DFT results

We ran r2SCAN meta-GGA on LaYPd₅Ge₂ (P4/mmm, tetragonal) and found that its shear modulus is 37.4 GPa, its Young's modulus is 102 GPa, its Poisson ratio is 0.36, its density is 9.06 g/cm³, its hydrostatic bulk modulus is 119 GPa and its universal anisotropy index is 0.24.
We ran r2SCAN meta-GGA on Ac₂Pt₃GaSi₄ (P4̄m2, tetragonal) and found that its states at Fermi level with spin-orbit coupling is 0.32 per eV per atom.
When Heᵢ in Ni₇Pt₃ (Pmm2, orthorhombic) is calculated with r2SCAN meta-GGA, the binding energy of one added He atom is -4.09 eV, the volume that one added He atom takes up is 8.4 Å³ and the change of the cell's net moment with one He atom added is -0.13 μB.
When CaHAt2 (P-1) is calculated with r2SCAN+rVV10, the electrons per atom (filled shells, H 1s) is 1.0, the band centre from the valence band top (filled shells, H 1s) is -4.98 eV, the electrons per atom (filled shells, At 6p) is 5.6 and the band centre from the valence band top (filled shells, At 6p) is -1.11 eV.
When Sc₃HfAg₂ (P4/mmm, tetragonal) is calculated with r2SCAN meta-GGA, the resistivity times mean free path along worst axis is 27.8 ×10⁻¹⁶ Ω m².
When Y3Mg3RhPtCu (P-6) is calculated with r2SCAN meta-GGA, the calculated band gap with spin-orbit coupling is 0.00 eV.
We ran r2SCAN+U on YPu3O8 (R-3m) and found that its plasma frequency is 1.11 eV, its rms Fermi velocity is 1.43 ×10⁵ m/s, its resistivity times mean free path is 60.1 ×10⁻¹⁶ Ω m², its lowest plasma frequency is 0.90 eV, its highest plasma frequency is 1.21 eV and its resistivity times mean free path along best axis is 52.1 ×10⁻¹⁶ Ω m².
When RbBeInCl₄ (P2₁/m, monoclinic) is calculated with r2SCAN+rVV10, the energy above hull is 8 meV/atom, the cohesive energy is 3.52 eV/atom and the density is 3.10 g/cm³.